DFT results

MACE-MPA-0 (machine-learned potential) gives BaH4O2BrCl (space group Cm) a unit cell volume of 411.1 Å³ and a number of atoms in the cell of 18.
PET-MAD-S 1.6 (machine-learned potential) predicts that HfN (space group Immm) has a unit cell volume (4 atoms) of 46.48 Å³.
rev-vdW-DF2 predicts that ScGe2SbTe5 (space group P3m1) has a unit cell volume (9 atoms) of 262.4 Å³.
SevenNet-l3i5+D3(BJ) (machine-learned potential) gives ordered Mg0.5Zn0.5O (space group C2/c) a unit cell volume (32 atoms) of 308.8 Å³.
MACE-MPA-0 (machine-learned potential) gives Zr2CN (space group P-3m1) a unit cell volume (Z = 3) of 152.7 Å³.
DFT-r2SCAN predicts that Pd2Ca3Sr4 (space group C2/m) has a unit cell volume (Z = 2) of 690.8 Å³.
r2SCAN+rVV10 predicts that Ca2N (space group R-3m) has a unit cell volume (hexagonal axes) of 213.1 Å³, a number of atoms in the cell of 9 and a volume per atom of 23.68 Å³.
DFT-r2SCAN gives Co6AlSi (space group P4/mmm) a unit cell volume (8 atoms) of 87.60 Å³.
DFT-r2SCAN predicts that PbGaO4B (space group Pnma) has a unit cell volume of 344.4 Å³, a number of atoms in the cell of 28 and a volume per atom of 12.30 Å³.
WC gives SbGaF6 (space group R-3) a unit cell volume (hexagonal axes, Z = 3) of 334.7 Å³ and a volume per atom of 13.95 Å³.
PET-MAD-S 1.6 (machine-learned potential) predicts that ordered Hg0.5Cd0.5S (space group P3m1) has a unit cell volume (4 atoms) of 103.1 Å³ and a volume per atom of 25.77 Å³.
DFT-PBEsol gives RhCrHf2 (space group P4/mmm) a unit cell volume of 65.36 Å³ and a number of formula units Z of 1.
PET-OMat-S (machine-learned potential) predicts that EuGe3 (space group P6_3/mmc) has a unit cell volume (8 atoms) of 175.7 Å³ and a volume per atom of 21.97 Å³.
DFT-PBEsol predicts that Cd5SnSe5Te (space group P3m1) has a unit cell volume (Z = 1) of 283.8 Å³.
PET-OMAD-S+D3(BJ) (machine-learned potential) gives Rb3OBr (space group Pm-3m) a unit cell volume (5 atoms) of 152.2 Å³ and a volume per atom of 30.44 Å³.
r2SCAN+rVV10 gives Sm4NBr2Cl3 (space group C2/m) a unit cell volume of 492.6 Å³, a number of atoms in the cell of 20 and a volume per atom of 24.63 Å³.